## ScS (100) [Fm-3m] covered by MoSi2 (001) [I4/mmm]
r²SCAN+rVV10 results
work of separation: 1.65 J m⁻²
shortest distance across the interface: 2.72 Å
contact potential V_c: 1.85 eV

## Sr-Pd-Ga-Al compound SrPd2GaAl [No. 129]
DFT (r2SCAN) results
spectral reflectance R(λ) at 450 nm: 66 %
spectral reflectance R(λ) at 550 nm: 70 %
spectral reflectance R(λ) at 633 nm: 74 %
spectral reflectance R(λ) at 650 nm: 75 %

## Ac2C2I [C2/c]
r²SCAN+rVV10 results
V/N: 26.0 Å3/atom

## barium strontium tungsten oxide BaSrW2O8 [No. 119]
DFT (r2SCAN) results
remark: signs depend on the cell's orientation
electrooptic constant r13: 0.30 pm/V
electrooptic constant r51: -0.23 pm/V

## hafnium iridium carbide Hf2Ir6C [No. 225]
hybrid DFT (HSE06) results
calculated band-gap energy: 0.00 eV

## lanthanum palladium germanide La2Pd6Ge [No. 166]
DFT (r2SCAN) results
spectral reflectance R(λ) at 450 nm: 48 %
spectral reflectance R(λ) at 550 nm: 51 %
spectral reflectance R(λ) at 633 nm: 49 %
spectral reflectance R(λ) at 650 nm: 49 %

## W-Fe-Co compound WFeCo2 [No. 123]
DFT (r2SCAN) results
⟨q_Bader⟩(W): 0.63 e
⟨q_Bader⟩(Fe): 0.09 e
⟨q_Bader⟩(Co): -0.36 e

## SrAg2SnSe3S [No. 1]
r²SCAN+rVV10 shifted to the HSE06 gap results
n_∞: 2.67
optical dielectric constant: 7.13
real refractive index (589 nm): 3.03
long-wavelength birefringence: 0.260
birefringence at a wavelength of 589 nm: 0.422
direct absorption onset at α = 1 μm⁻¹: 1.92 eV

## scandium zirconium telluride ScZrTe [No. 129]
r²SCAN+SOC results
enthalpy of formation: -0.84 eV/atom

## sodium praseodymium telluride NaPrTe2 [No. 227], vacant praseodymium site (VPr), optimal growth conditions for forming the defect
r²SCAN+rVV10 with HSE06 band edges results
remark: further charges may be stable
defect formation energy of the +3 charge state for E_F at the valence band edge: 1.43 eV
defect formation energy of the +2 charge state for E_F at the valence band edge: 1.48 eV
defect formation energy of the +1 charge state for E_F at the valence band edge: 1.59 eV
defect formation energy of the 0 charge state for E_F at the valence band edge: 2.72 eV
defect formation energy of the -1 charge state for E_F at the valence band edge: 3.21 eV
defect formation energy of the -2 charge state for E_F at the valence band edge: 3.86 eV

## lanthanum indium sulfide La3InS [No. 221]
DFT (LDA) results
minimum optical phonon frequency ω_min at the Γ point (imaginary modes negative): 37.36 cm⁻¹

## Ga2AlN2As [No. 156], under 2 GPa pressure
DFT (r2SCAN) results
remark: without LO-TO splitting
top zone-centre optical mode: 720 cm⁻¹